DFT results

PBEsol predicts that HfSnO4 [No. 47] has a lowest optical-branch frequency at the BZ center (negative for an imaginary mode) of 60.81 cm-1, an average linear thermal expansion coefficient at 300 K of 2.672 ×10⁻⁶ K⁻¹, a Grüneisen parameter at 300 K of 0.641, a constant-pressure heat capacity (Cp) at 300 K of 114.54 J/(mol K) and a standard entropy at 298.15 K of 117.60 J/(mol K).
PBEsol+DMFT gives MoPt2Cd [No. 123] (fixed CrPt2Cd cell) an electronic specific-heat coefficient γ of 6.760 mJ/(mol K²).
PBEsol+DMFT gives V3Al [Pm-3n] (+0.5% biaxial strain in the (001) plane) an electronic specific-heat coefficient γ of 26.656 mJ/(mol K²).
r2SCAN+rVV10 predicts that amorphous Al0.61Ba0.39O0.998N0.204 (remark: a learned potential made the glass) has a vibrational entropy at 300 K of 2.45 k_B per atom and a ZPE of 73.2 meV atom⁻¹.
r2SCAN predicts that SmIr3B2 [No. 191] (remark: 4f levels left out) has an E_above_hull of 20 meV atom⁻¹, a DOS at the Fermi level of 0.29 per eV per atom, an unrenormalised electronic heat capacity coefficient of 4.08 mJ/(mol K²), a mass per unit volume of 15.29 g/cm3 and a formation energy with SOC of -0.721 eV per atom.
r2SCAN predicts that YIrGa3 [No. 221] has an E_above_hull of 42 meV atom⁻¹, a cohesive energy Ec of 4.69 eV per atom, a DOS at the Fermi level of 0.40 per eV per atom, an unrenormalised electronic heat capacity coefficient of 4.70 mJ/(mol K²), a mass per unit volume of 9.38 g/cm3 and a formation energy with SOC of -0.734 eV per atom.
r2SCAN predicts that V6FeGa [No. 200] has an E_above_hull of 20 meV atom⁻¹, a cohesive energy Ec of 4.60 eV per atom, a DOS at the Fermi level of 0.66 per eV per atom, an unrenormalised electronic heat capacity coefficient of 12.40 mJ/(mol K²) and a mass per unit volume of 6.90 g/cm3.
r2SCAN gives paraelectric Sn2P2S6 a constant-volume heat capacity at 50 K of 76 J/(mol K), a constant-volume heat capacity at 100 K of 135 J/(mol K), a constant-volume heat capacity at 200 K of 192 J/(mol K), a constant-volume heat capacity at 298 K of 217 J/(mol K), a constant-volume heat capacity at 600 K of 240 J/(mol K) and a constant-volume heat capacity at 1000 K of 246 J/(mol K). Experiment gives Sn2P2S6 (Pc) a heat capacity of 240 J/(mol K) (298 K).
r2SCAN+rVV10 predicts that amorphous Si0.69Zr0.18Al0.13O0.63N0.87 (remark: a learned potential made the glass) has a vibrational entropy at 300 K of 1.53 k_B per atom and a ZPE of 100 meV atom⁻¹.
r2SCAN, quasi-harmonic to first order, at constant pressure, with the electrons' part, if any gives Ga2Ti2O7 [P-1] a CP (r²SCAN, T = 300 K) of 205 J/(mol K).
r2SCAN gives Ca5FePb3 [No. 193] an E_above_hull of 245 meV atom⁻¹, a cohesive energy Ec of 2.99 eV per atom, a DOS at the Fermi level of 0.46 per eV per atom, an unrenormalised electronic heat capacity coefficient of 9.72 mJ/(mol K²), a mass per unit volume of 5.53 g/cm3 and a formation energy with SOC of -0.406 eV per atom.
r2SCAN predicts that Hg2PuF4 [C2/m] has an E_above_hull of 125 meV atom⁻¹, a cohesive energy Ec of 3.76 eV per atom, a DOS at the Fermi level of 0.50 per eV per atom, an unrenormalised electronic heat capacity coefficient of 8.19 mJ/(mol K²), a mass per unit volume of 6.63 g/cm3 and a formation energy with SOC of -2.651 eV per atom.
r2SCAN gives Ta4WS8 [No. 194] an E_above_hull of 27 meV atom⁻¹, a cohesive energy Ec of 6.01 eV per atom, a DOS at the Fermi level of 0.07 per eV per atom, an unrenormalised electronic heat capacity coefficient of 1.9 mJ/(mol K²), a mass per unit volume of 8.23 g/cm3 and a formation energy with SOC of -1.122 eV per atom.
r2SCAN+rVV10 predicts that amorphous Si25Sb10As7Se58 (remark: a learned potential made the glass) has a vibrational entropy at 300 K of 4.45 k_B per atom and a ZPE of 35.4 meV atom⁻¹.
r2SCAN gives LaYInAl [No. 216] an E_above_hull of 86 meV atom⁻¹, a cohesive energy Ec of 4.01 eV per atom, a DOS at the Fermi level of 0.40 per eV per atom, an unrenormalised electronic heat capacity coefficient of 3.80 mJ/(mol K²) and a mass per unit volume of 5.64 g/cm3.
r2SCAN gives Au7Ga3Sn [No. 12] an E_above_hull of 109 meV atom⁻¹, a cohesive energy Ec of 3.29 eV per atom, a DOS at the Fermi level of 0.30 per eV per atom, an unrenormalised electronic heat capacity coefficient of 7.7 mJ/(mol K²), a mass per unit volume of 13.35 g/cm3 and a formation energy with SOC of -0.041 eV per atom.